{"formula": "pyrochlore Cd2O7Ta2", "xc": "DFT-r2SCAN", "D_calc [g/cc]": 8.27, "cohesion energy [eV per atom]": 5.95}
{"formula": "PbF2", "sg": "Fm-3m", "lab value": "density 7.728 g/cm³ (cubic, single crystal), a = 5.942 Å (CaF2 type, powder, 310 K, X-ray diffraction)", "xc": "DFT-PBE", "D_calc [g/cc]": 7.564, "⟨dNN⟩ [angstrom]": 2.595, "lattice parameter along the a axis [angstrom]": 5.994, "⟨dNN⟩ (Pb site, 8-fold coordination) [angstrom]": 2.595}
{"formula": "monoclinic CrFe2Na3O6", "sg": "C2/m, #12", "xc": "r2SCAN+U", "D_calc [g/cc]": 4.35, "formation energy ΔEcp relative to the most competing phases [meV atom⁻¹]": -1}
{"formula": "monoclinic Ca4F12KTl3", "sg": "Pm, #6", "xc": "DFT-r2SCAN", "D_calc [g/cc]": 5.04, "formation energy ΔEcp relative to the most competing phases [meV atom⁻¹]": 26, "cohesion energy [eV per atom]": 4.66}